First-principles data

When CRh₃Sm in Pm3̄m is calculated with DFT (r2SCAN), the EPC constant λ is 0.19, the relative contribution of the three lowest phonon branches to λ is 27 %, the Tc (superconducting, no 4f moments) is 0.00 K, the anisotropic-gap critical temperature with the 4f electrons treated as non-magnetic is 0.00 K, the electronic heat capacity coefficient renormalised by electron-phonon coupling is 1.7 mJ/(K² mol of formula units) and the Fermi-level density of states g(EF) summed over spin is 0.12 per eV per atom. When LaAl2Ge2 in P-3m1 is calculated with DFT (r2SCAN), the EPC constant λ is 0.38, the relative contribution of the three lowest phonon branches to λ is 39 %, the Tc is 0.16 K, the Tc (anisotropic) is 0.20 K, the Tc^McMillan is 0.19 K and the Tc^AD is 0.20 K. When GeHfS in P4/nmm is calculated with PBEsol + SOC, the EPC constant λ is 0.17, the relative contribution of the three lowest phonon branches to λ is 23 %, the Tc is 0.00 K, the Tc (anisotropic) is 0.00 K, the electronic heat capacity coefficient renormalised by electron-phonon coupling is 1.4 mJ/(K² mol of formula units) and the Fermi-level density of states g(EF) summed over spin is 0.17 per eV per atom. We ran DFT (r2SCAN) on MgAgAu2 in I4/mmm and found that its EPC constant λ is 0.27, its relative contribution of the three lowest phonon branches to λ is 44 %, its Tc is 0.00 K, its Tc (anisotropic) is 0.00 K, its electronic heat capacity coefficient renormalised by electron-phonon coupling is 3.2 mJ/(K² mol of formula units) and its Fermi-level density of states g(EF) summed over spin is 0.27 per eV per atom. When Ir₄Nb₃Ti in P4/mmm is calculated with PBEsol + SOC, the EPC constant λ is 0.97, the relative contribution of the three lowest phonon branches to λ is 51 %, the Tc is 5.9 K, the Tc (anisotropic) is 6.7 K, the Tc^McMillan is 6.3 K and the Tc^AD is 6.7 K. We ran DFT (r2SCAN) on GePtSr in P2₁3 and found that its EPC constant λ is 0.20, its relative contribution of the three lowest phonon branches to λ is 17 %, its Tc is 0.00 K, its Tc (anisotropic) is 0.00 K, its electronic heat capacity coefficient renormalised by electron-phonon coupling is 1.5 mJ/(K² mol of formula units) and its Fermi-level density of states g(EF) summed over spin is 0.18 per eV per atom. We ran DFT (r2SCAN) on Ru₃Ta in Pm3̄m and found that its EPC constant λ is 0.76, its relative contribution of the three lowest phonon branches to λ is 32 %, its Tc is 6.2 K, its Tc (anisotropic) is 6.7 K, its Tc^McMillan is 6.5 K and its Tc^AD is 6.7 K. We ran DFT (r2SCAN) on CuSn₂Sr in Cmcm and found that its EPC constant λ is 0.46, its relative contribution of the three lowest phonon branches to λ is 39 %, its Tc is 0.40 K, its Tc (anisotropic) is 0.55 K, its Tc^McMillan is 0.47 K and its Tc^AD is 0.48 K. When Rh₄Zr₃ in R3̄ is calculated with DFT (r2SCAN), the EPC constant λ is 0.84, the relative contribution of the three lowest phonon branches to λ is 47 %, the Tc is 3.1 K, the Tc (anisotropic) is 3.4 K, the Tc^McMillan is 3.5 K and the Tc^AD is 3.7 K. When C₂TaZr in R3̄m is calculated with DFT (r2SCAN), the EPC constant λ is 0.58, the relative contribution of the three lowest phonon branches to λ is 43 %, the Tc is 4.2 K, the Tc (anisotropic) is 4.4 K, the Tc^McMillan is 5.1 K and the Tc^AD is 5.2 K. We ran DFT (r2SCAN) on hexagonal Mg₂Ni and found that its EPC constant λ is 0.27, its relative contribution of the three lowest phonon branches to λ is 16 %, its Tc is 0.00 K, its Tc (anisotropic) is 0.00 K, its electronic heat capacity coefficient renormalised by electron-phonon coupling is 4.2 mJ/(K² mol of formula units) and its Fermi-level density of states g(EF) summed over spin is 0.47 per eV per atom. When rock salt yttrium bismuthide in Fm3̄m is calculated with DFT (r2SCAN), the EPC constant λ is 0.09, the relative contribution of the three lowest phonon branches to λ is 33 %, the Tc is 0.00 K, the Tc (anisotropic) is 0.00 K, the electronic heat capacity coefficient renormalised by electron-phonon coupling is 0.57 mJ/(K² mol of formula units) and the Fermi-level density of states g(EF) summed over spin is 0.11 per eV per atom. We ran PBEsol + SOC on B₆HfZr₂ in P6/mmm and found that its EPC constant λ is 0.12, its relative contribution of the three lowest phonon branches to λ is 15 %, its Tc is 0.00 K, its Tc (anisotropic) is 0.00 K, its electronic heat capacity coefficient renormalised by electron-phonon coupling is 2.2 mJ/(K² mol of formula units) and its Fermi-level density of states g(EF) summed over spin is 0.09 per eV per atom. When ordered Hf₀.₅Ti₀.₅N in I4₁/amd is calculated with PBEsol + SOC, the EPC constant λ is 0.83, the relative contribution of the three lowest phonon branches to λ is 18 %, the Tc is 12 K, the Tc (anisotropic) is 12 K, the Tc^McMillan is 13 K and the Tc^AD is 13 K. Measurements on PtSn (P63/mmc) find a superconducting temperature of 0.37 K (B8_1). When NiAs-type PtSn in P63/mmc is calculated with PBEsol + SOC, the EPC constant λ is 0.37, the relative contribution of the three lowest phonon branches to λ is 53 %, the Tc is 0.00 K, the Tc (anisotropic) is 0.12 K, the electronic heat capacity coefficient renormalised by electron-phonon coupling is 2.3 mJ/(K² mol of formula units) and the Fermi-level density of states g(EF) summed over spin is 0.36 per eV per atom. In the lab, Nb2InC (P63/mmc) shows a superconducting temperature of 7.5 K. When Nb2InC MAX phase in P63/mmc is calculated with DFT (r2SCAN), the EPC constant λ is 0.39, the relative contribution of the three lowest phonon branches to λ is 10 %, the Tc is 0.33 K, the Tc (anisotropic) is 0.37 K, the Tc^McMillan is 0.37 K and the Tc^AD is 0.38 K.